Computed values

HSE06+SOC run on Ag2SrGeSe2S2 [C2] finished: intrinsic Seebeck coefficient at 600 K = -208 μV/K, intrinsic Seebeck coefficient at 900 K = -120 μV/K